| Crystal | Symmetry | Case | Method | Remark | Result |
|---|---|---|---|---|---|
| FeNa2CsO3 | Cmcm, #63 | - | r2SCAN+U | - | calculated electronic band gap 3.21 eV |
| Sn4PdCa | Cmmm, #65 | - | r2SCAN | - | unscreened free-carrier plasma energy ħω_p 4.98 eV; lowest of the three principal unscreened plasma energies 3.01 eV; lowest plasmon excitation energy 12.83 eV; plasmonic FOM (−Re ε/Im ε) at 633 nm 0.62; fraction of incident sunlight absorbed by an opaque specimen 31 %; visible transmittance T_vis at a film thickness of 10 nm 23 % |
| cubic BaF2(110) on a tetragonal CuInS2(110) substrate | - | - | r2SCAN+rVV10 with HSE06 band edges | - | VBM of BaF2 relative to CuInS2 -4.44 eV; CBM of BaF2 relative to CuInS2 3.21 eV |
| Sc2BaSi3O10 | P2_1/m, #11 | - | r2SCAN | - | nearest-neighbour bond length d(Si–O) 1.60 Å; nearest-neighbour bond length d(Sc–O) 2.05 Å; nearest-neighbour bond length d(Ba–O) 2.70 Å |
| CuPd(110) on top of Si-ended La2SiO5(010) | - | - | r2SCAN+rVV10 | - | interfacial separation 1.78 Å |
| BaMgPt2O6 | C2/m | - | HSE06 | - | calculated smallest valence-to-conduction band separation at the same k-point 4.01 eV |
| (101) RuNb8 surface | I4/mmm, #139 | thickness t = 6.1 Å | PBEsol | - | surface energy σ 2.86 J m-2 |
| AlAgMo3Ti3 | R3, #146 | - | PBEsol | - | minimum optical phonon frequency ω_min at the Γ point (imaginary modes negative) 71.24 cm⁻¹ |
| GaZnHf4N2 | P-6m2, #187 | - | PET-OMAD-S (machine-learned potential) | - | minimum optical phonon frequency ω_min at the Γ point (imaginary modes negative) 49.50 cm⁻¹ |
| (100) NiCu2O4 surface | C2/m, #12 | - | r2SCAN | - | workfunction 6.03 eV |
| Pb3AgLa5 | P6_3/mcm, #193 | - | r2SCAN | - | compression modulus 50 GPa |
| C14H8N2O8 | P-1, #2 | - | r2SCAN+rVV10 | - | calculated electronic band gap 2.57 eV |
| InAsO3 | R3m, #160 | n-type conduction | r2SCAN + SOC | - | thermopower at 900 K for a doping level of 1e+18 cm⁻³ -547 μV K⁻¹; thermopower at 900 K for a doping level of 1e+19 cm⁻³ -350 μV K⁻¹; thermopower at 900 K for a doping level of 1e+20 cm⁻³ -166 μV K⁻¹ |
| ordered SnSe0.5Te0.5 | Pmmn, #59 | - | HSE06 | doubtful: it includes the strain energy of another functional's geometry | E_form -0.31 eV/atom |
| Fe6AlGa | Pmmm | 3 + 3 superlattice | PET-OMat-S (machine-learned potential) | - | GH 42.32 GPa; Young's modulus (Voigt–Reuss–Hill average) 113.3 GPa; ν_VRH 0.339; polycrystalline longitudinal sound velocity 4.787 km s⁻¹; shear sound speed (polycrystalline) 2.362 km s⁻¹; elastic-constant Debye temperature TD 346.6 K |
| SnBaSi3O9 | P-6c2, #188 | - | r2SCAN | - | energy above the ground-state hull 0.0 meV atom⁻¹; cohesive energy per atom 6.10 eV/atom; mass density 4.12 g/cm3; E_form (SOC) -2.889 eV/atom |
| GaPtScGe | Amm2, #38 | - | r2SCAN | - | perceptual lightness L* 78; a* 2; yellowness (b*) 2; C* 2 |
| Ba3SrIn4 | P4/mmm | - | r2SCAN | - | E_form -0.54 eV/atom |
| Sb2B2N3P | R3m, #160 | - | r2SCAN+rVV10 | - | volume 12.2 Å3/atom |
| Zr5Rh4Pd | P4/mmm | - | r2SCAN | - | electric field gradient Vzz at Pd 1.31 ×10²¹ V/m²; asymmetry parameter η of the Pd EFG tensor 0.00; magnitude of e²qQ/h at the Pd site 20.9 MHz; frequency of the uppermost Pd NQR line 6.26 MHz |
| TiSn2O4 | P4_2/mbc, #135 | - | MACE-MPA-0 (machine-learned potential) | doubtful: the cell is unstable against strain in DFT | GH 12.36 GPa; Young's modulus (Voigt–Reuss–Hill average) 34.65 GPa; c11 62.35 GPa; c12 62.00 GPa; c13 36.59 GPa; c33 145.7 GPa |
| TeSe2 | R-3m, #166 | - | r2SCAN+rVV10 | elastically unstable | C11 74.3 GPa; C12 19.1 GPa; C13 5.0 GPa; C33 30.6 GPa; C44 -4.4 GPa; C14 0.9 GPa |
| MoSmO4Cl | C2/m, #12 | - | r2SCAN | - | Sm 5d orbital occupancy per atom 1.1; occupied Sm 5d band center relative to the valence band maximum -3.02 eV; Mo 4d orbital occupancy per atom 3.4; occupied Mo 4d band center relative to the valence band maximum -4.47 eV; O 2p orbital occupancy per atom 4.7; occupied O 2p band center relative to the valence band maximum -2.78 eV |
| Ag2SbAsSe4 | Imma | - | r2SCAN | - | E_form -0.14 eV/atom |